Computed values

Crystal  Symmetry  Method  V0 (MLIP-relaxed structure) [Å3/atom]  ML-potential energy of formation for structures optimised with the same potential [eV atom⁻¹]  Energy relative to competing phases from a machine-learning potential at its own optimized geometries [meV atom⁻¹]
Zr2MoN4  P21/m, #11  the learned potential PET-MAD, at its own relaxed structure and not DFT's  12.50  -1.348  46
CoMnFeCrN4  P4/nmm, #129  the learned potential PET-OMATPES, at its own relaxed structure and not DFT's  11.69  -0.352  68